DFT results

We ran PBE on MoReAlGe3 (P4/nmm) and found that its cell volume (12 atoms) is 179.9 Å³.

When Sr2CaPbS4 (P2/m) is calculated with mBEEF, the cell volume is 214.1 Å³ and the number of atoms in the cell is 8.

We ran r²SCAN on AgS (R3m) and found that its cell volume (hexagonal axes) is 888.1 Å³, its number of formula units Z is 18 and its volume per atom is 24.67 Å³.

We ran r²SCAN on Ta2Mo (I4/mmm) and found that its cell volume is 102.7 Å³ and its number of formula units Z is 2.